DFT results

With r2SCAN, we obtain for Zr4RhPd (space group P4/mmm) a color coordinate L* of 82, an a* coordinate in CIELAB color space of 1, a b* (CIELAB color) of 3 and a metric chroma C*_ab of 3.
Calculations on NiMnCaAs2 (space group I-4m2) with r2SCAN yield a color coordinate L* of 68, an a* coordinate in CIELAB color space of 6, a b* (CIELAB color) of -2 and a metric chroma C*_ab of 6.
Calculations on Al2NiYb (space group Cmcm) with r2SCAN yield a color coordinate L* of 77, an a* coordinate in CIELAB color space of 2, a b* (CIELAB color) of -1 and a metric chroma C*_ab of 3.
With r2SCAN, we obtain for Al4Ag4Y3 (space group Immm) a color coordinate L* of 75, an a* coordinate in CIELAB color space of 3, a b* (CIELAB color) of 13 and a metric chroma C*_ab of 13.
With r2SCAN, we obtain for ordered LaIn0.2Al0.8 (space group P4/mmm) a color coordinate L* of 81, an a* coordinate in CIELAB color space of 1, a b* (CIELAB color) of -8 and a metric chroma C*_ab of 8.
With r2SCAN, we obtain for La2RhAuGa (space group P21/m) a color coordinate L* of 76, an a* coordinate in CIELAB color space of 0.00, a b* (CIELAB color) of 2 and a metric chroma C*_ab of 2.
Calculations on CuNi4Nb (space group F-43m) with r2SCAN yield a color coordinate L* of 80, an a* coordinate in CIELAB color space of 3, a b* (CIELAB color) of -1 and a metric chroma C*_ab of 4.
Calculations on In3Rh4Zr2 (space group C2/m) with r2SCAN yield a color coordinate L* of 77, an a* coordinate in CIELAB color space of -2, a b* (CIELAB color) of 2 and a metric chroma C*_ab of 3.